CaFe4Al8 (I4/mmm) was studied in DFT (r2SCAN), where its total magnetic moment per atom equals 0.61 μ_B/atom.
CuMgZnF₆ (copper magnesium zinc fluoride) (P4₂nm, no. 102) was studied in DFT (r2SCAN), where its total magnetic moment per atom equals 0.00 μ_B/atom.
Within PBEsol+SOC, YbMn₂Sn₂ intermetallic (I4/mmm, no. 139) (lattice parameters set to YbMn₂Ge₂ values) (remark: 4f moments left out) is found to have a total magnetic moment per atom of 0.75 μ_B/atom.
Within DFT (r2SCAN), YCoC (P4/mmm) is found to have a total magnetic moment per atom of 0.00 μ_B/atom.